PW91 predicts that ScLi2 (space group No. 139) has a unit-cell volume (6 atoms) of 121.4 Å³.